Computed values

With r2SCAN meta-GGA, we obtain for CrO$_3$Zn [#148] a volume of the unit cell (hexagonal axes) of 294.3 Å³ and a number of atoms in the cell of 30.
With PET-OMat-S (machine-learned potential), we obtain for BaS$_5$Sr$_4$ [#139] a volume of the unit cell of 582.9 Å³ and a number of atoms in the cell of 20.
With r2SCAN meta-GGA, we obtain for Bi$_2$Cu$_2$HfO$_4$SSe [#63] a volume of the unit cell (44 atoms) of 654.5 Å³.
With r2SCAN+D3(BJ), we obtain for arsenic(II) sulfide (AsS) [#15] a volume of the unit cell of 798.2 Å³, a number of formula units Z of 16 and a volume per atom of 24.94 Å³.
With rSCAN, we obtain for CuInNbNi [#216] a volume of the unit cell of 237.2 Å³ and a number of formula units Z of 4.
Calculations on Ge$_3$NiSr$_2$ [#25] with r2SCAN meta-GGA yield a volume of the unit cell (6 atoms) of 141.7 Å³.
With r2SCAN meta-GGA, we obtain for Ga$_3$O$_6$Si [#148] a volume of the unit cell (hexagonal axes, 60 atoms) of 604.2 Å³.
Calculations on Ge$_4$YZr$_2$ [#71] with HSE06 hybrid DFT yield a volume of the unit cell of 281.2 Å³ and a number of atoms in the cell of 14.
With r2SCAN meta-GGA, we obtain for FeGe$_2$Mn$_3$ [#72] a volume of the unit cell of 350.2 Å³ and a number of formula units Z of 4.
With DFT-LDA, we obtain for fluorite zirconium(IV) oxide a volume of the unit cell of 126.8 Å³ and a number of formula units Z of 4.
With SG4, we obtain for Cs$_2$Se$_3$Ti [#63] a volume of the unit cell of 814.3 Å³ and a number of atoms in the cell of 24.
Calculations on silver gallium ditelluride (AgGaTe$_2$) [#122] with DFT-LDA yield a volume of the unit cell of 466.6 Å³ and a number of formula units Z of 4.
Calculations on Pb4SSeTe2 [Pmm2] with MS-B86bl yield a volume of the unit cell of 251.6 Å³, a number of formula units Z of 1 and a volume per atom of 31.45 Å³.
With EAM (force field), we obtain for Ag$_2$AuZr [#139] (remark: doubtful: it relaxed to a cell whose proportions differ from the given one's by over 8%) a volume of the unit cell (8 atoms) of 148.9 Å³.
With PET-OMat-S (machine-learned potential), we obtain for iron digermanide (FeGe$_2$) [#12] a volume of the unit cell (Z = 4) of 173.8 Å³ and a volume per atom of 14.49 Å³.
Calculations on Cu$_2$P [#225] with PET-OMat-S (machine-learned potential) yield a volume of the unit cell (12 atoms) of 164.6 Å³ and a volume per atom of 13.72 Å³.
Calculations on UAl4 [Cmmm] with r2SCAN meta-GGA yield a volume of the unit cell (Z = 4) of 376.8 Å³ and a volume per atom of 18.84 Å³.
With r2SCAN+rVV10, we obtain for Ag$_2$Br$_5$La [#15] a volume of the unit cell of 973.8 Å³ and a number of atoms in the cell of 32.
With r2SCAN+D4, we obtain for AuI$_4$Li [#11] a volume of the unit cell (12 atoms) of 427.0 Å³ and a volume per atom of 35.58 Å³.
With AM05, we obtain for terbium indate (TbInO$_3$) [#185] a volume of the unit cell (Z = 6) of 420.9 Å³ and a volume per atom of 14.03 Å³.
With GGA-PBEsol, we obtain for Ag2MnTeO6 [R3] a volume of the unit cell (hexagonal axes, Z = 3) of 375.0 Å³ and a volume per atom of 12.50 Å³.
With DFT-LDA, we obtain for GeMg$_2$N$_4$Pb [#31] a volume of the unit cell (16 atoms) of 210.5 Å³.
With PET-MAD-S 1.6+D3(BJ) (machine-learned potential), we obtain for AgCa$_4$Cu$_3$F$_4$Te$_4$ [#121] a volume of the unit cell of 610.6 Å³ and a number of formula units Z of 2.
With PET-OMat-S+D3(BJ) (machine-learned potential), we obtain for AlN$_3$Sc$_2$ [#71] a volume of the unit cell (12 atoms) of 123.9 Å³.
With SevenNet-l3i5 (machine-learned potential), we obtain for NiPtSb$_2$Y$_2$ [#115] a volume of the unit cell of 137.2 Å³ and a number of formula units Z of 1.
With vdW-DF-cx, we obtain for 3R-MoTe2 [R3m] a volume of the unit cell (hexagonal axes, Z = 3) of 223.5 Å³.
Calculations on As$_4$Au$_2$Ba$_3$Zn$_2$ [#164] with revPBE0 yield a volume of the unit cell (Z = 1) of 294.5 Å³.
Calculations on CPZr$_2$ [#123] with DFT-LDA yield a volume of the unit cell (4 atoms) of 60.82 Å³.
With PET-OMat-S (machine-learned potential), we obtain for orthorhombic palladium monosilicide a volume of the unit cell of 120.5 Å³ and a number of formula units Z of 4.
Calculations on Na2O2 [P-62m] with vdW-DF3-opt2 yield a volume of the unit cell of 147.7 Å³, a number of atoms in the cell of 12 and a volume per atom of 12.31 Å³.
With r2SCAN+SOC, we obtain for AlAs$_5$Ga$_5$P [#156] a volume of the unit cell (12 atoms) of 268.1 Å³.
With r2SCAN meta-GGA, we obtain for CuGaO$_6$Si$_2$ [#15] a volume of the unit cell of 540.0 Å³ and a number of formula units Z of 4.